DFT results

AlCuPY in R3m by r²SCAN+rVV10 -> ΔH$_f$ -0.65 eV per atom
LaP$_2$Pd$_4$ in P4$_2$/mnm by r²SCAN -> ε$_2$^inter(0.5 eV) 46, ε$_2$^inter(0.75 eV) 34, ε$_2$^inter(1 eV) 32, ε$_2$^inter(1.25 eV) 23, ε$_2$^inter(1.5 eV) 19, ε$_2$^inter(2 eV) 14
GaO$_6$Sc$_3$ in Ia$\bar{3}$ by r²SCAN -> magnetic moment per atom 0.00 μB/atom
Mg$_3$SSe$_2$ in Immm, pressure: 2.5 GPa by GGA-PBEsol -> average volume per atom 18.6 Å³ per atom
Ir$_4$ScY$_3$ in P4/mmm by r²SCAN -> L* value 78, a* coordinate in CIELAB color space 5, CIELAB b* 25, CIE 1976 a,b chroma 26
BaNbSb2 in R-3m by HISS -> calculated band gap 0.00 eV
Zn2VN3 in Cmc21, at 300 K by r²SCAN -> median phonon MFP for thermal transport 290 nm, κ-weighted median phonon speed 3.3 km s⁻¹, median lifetime of heat-carrying phonons 68 ps
NaCuHfTe2S in Cmcm by r²SCAN -> Cu–S nearest-neighbor distance 2.32 angstrom, Cu–Te nearest-neighbor distance 2.58 angstrom, Hf–S nearest-neighbor distance 2.64 angstrom, Na–S nearest-neighbor distance 3.08 angstrom
MgCd3Se4 in P-43m by r²SCAN+rVV10 -> average Bader volume of Mg 6.9 Å3, average Bader volume of Cd 22.1 Å3, average Bader volume of Se 37.3 Å3
B$_3$Ni$_7$ in P6$_3$mc by r²SCAN -> C$_{abs}$/V of a small sphere in water (400–700 nm) 19 μm²/μm³, C$_{abs}$/V of a small sphere in water (700–1350 nm) 5.5 μm²/μm³
amorphous Sb5Se72Te23 by r²SCAN+rVV10 (remark: a learned potential made the glass; its conductivities tend to be high) -> glass-limit thermal conductivity at 300 K from Cahill's formula 0.24 W/mK, high-temperature limit of the Cahill-Pohl minimum thermal conductivity 0.24 W/mK, compressional wave velocity 2.07 km s⁻¹, transverse speed of sound 1.12 km s⁻¹
O$_5$Ta$_2$ in Cmmm by r²SCAN+D3(BJ)-ATM -> ⟨ε$_∞$⟩ 4.905, n$_∞$ (orientational average) 2.215; vs experiment: O5Ta2 (phase not stated): electronic permittivity = 4.8, refractive index = 2.24 (single crystal, at 514.5 nm)
Mn$_2$O$_8$Ti$_3$ in C2/m by r²SCAN+U -> hull distance 35 meV/atom, density 4.29 g/cc
Ga$_2$O$_4$Sr in P2$_1$/c by revPBE -> lattice constant a 8.582 angstrom, cell parameter along the b axis 9.199 angstrom, length of lattice vector c 10.910 angstrom, beta 94.12 degrees
Cl$_6$MnPdRb in Cm by r²SCAN+U+rVV10 -> magnetic moment per atom 0.00 μB/atom
Ti$_5$WZn$_2$ in I4/mmm by r²SCAN -> W local moment -0.22 μ_B
rock-salt HRb, vacancy on the H sublattice ($\mathrm{V_{H}}$) by r²SCAN+rVV10 with HSE06 band edges -> ZPL energy for hole capture by the 0 charge state 2.40 eV, reorganization energy for hole capture by the q = 0 defect 0.61 eV, avg. phonon energy (h⁺ capture at q = 0) 77 meV, lower bound on the Huang–Rhys factor S for hole capture in charge state 0 7.9, classical barrier for nonradiative hole capture in charge state 0 1.31 eV, E$_{em}$ (radiative h⁺ capture, initial charge 0) 1.79 eV
MgNNi in P4/mmm by vdW-DF2 (remark: doubtful: the average over energy may be far from the value at the Fermi level itself, and can even change the other way) -> mean density of states in a window of roughly ±0.2 eV centred on E$_F$ 0.778 states/eV per atom
NaNiO$_6$Si$_2$ in C2/c by r²SCAN -> maximum local moment m$_{max}$ 1.99 μ_B, magnetic polarization J 0.00 T, E(lowest non-FM order) − E(FM) -32 meV per magnetic atom
S$_2$SnTi in P6$_3$/mmc by HSE -> max abs(m) in Ti atomic spheres 0.56 μ_B
cubic ZnSe(100)/cubic AlAs(100), fit 2 by r²SCAN+rVV10 -> closest atomic contact across the interface 2.39 angstrom
La2CuSiN4 in P-1, no spin by r²SCAN -> density 5.92 g/cc, atomization energy per atom 5.59 eV per atom
Br$_6$I$_2$MnNa$_6$ in Fm$\bar{3}$m by r²SCAN+U+rVV10 shifted to the HSE06 gap -> photon energy hν at the 10 per micron onset of direct absorption 5.62 eV, direct optical absorption coefficient α at λ = 589 nm 0.00 per μm, limiting efficiency of a 0.5-micrometre-thick solar cell based on the direct absorption spectrum 0.0 %
F$_6$LiV in R3 by r²SCAN+U+rVV10 -> exfoliation energy 11.2 meV/Å^2
Mg2Rh2P in P4/mbm by r²SCAN -> ρλ along the worst axis 16.7 ×10⁻¹⁶ Ω m²
Cu$_3$H$_3$Pd$_4$ in I4mm by r²SCAN+rVV10 -> G-modulus 57 GPa, elastic modulus (E) 155 GPa
AsLa$_3$Se$_6$ in Cmc2$_1$ by r²SCAN+rVV10 -> average Bader volume of La 22.4 Å3, average Bader volume of As 23.5 Å3, average Bader volume of Se 35.2 Å3
AsCoRh in Pnma by r²SCAN -> unscreened Drude plasma frequency ħω_p 2.75 eV, smallest principal Drude plasma energy ħω_p 2.60 eV, opaque-surface solar absorptance α$_{sol}$ 48 %, fraction of daylight transmitted by a 10-nm-thick film 24 %, average interband ε₂ between 800 and 2500 nm 29
AsCu$_2$La$_2$O$_2$Te in P4mm by r²SCAN -> La 5d orbital occupancy per atom 1.4, centroid of the occupied La 5d PDOS (E$_F$ = 0) -3.94 eV, La 4f orbital occupancy per atom 0.2, centroid of the occupied La 4f PDOS (E$_F$ = 0) -2.96 eV, Cu 3d orbital occupancy per atom 9.7, centroid of the occupied Cu 3d PDOS (E$_F$ = 0) -2.64 eV
β-Sn2P2O7 in P-1, electrons by r²SCAN + spin-orbit coupling -> thermopower at 300 K for a doping level of 1e+18 cm⁻³ -480 uV/K, thermopower at 300 K for a doping level of 1e+19 cm⁻³ -285 uV/K, thermopower at 300 K for a doping level of 1e+20 cm⁻³ -118 uV/K, thermopower at 300 K for a doping level of 1e+21 cm⁻³ 8 uV/K
Au$_4$Cu$_4$Zn in I4/mmm by r²SCAN -> intraband plasma frequency 7.34 eV, v$_F$,rms 10.9 ×10⁵ m/s, product of resistivity and mean free path 10.5 ×10⁻¹⁶ Ω m², smallest principal plasma frequency 7.26 eV, ħω_p (max) 7.51 eV, ρ$_{0λ}$ along the best axis 9.64 ×10⁻¹⁶ Ω m²
AlGa$_3$P$_4$ in I$\bar{4}$2m by HSE -> κ$_{ph}$ at 300 K along the most thermally conductive direction, from the BTE at the HSE06 level 58.77 W/mK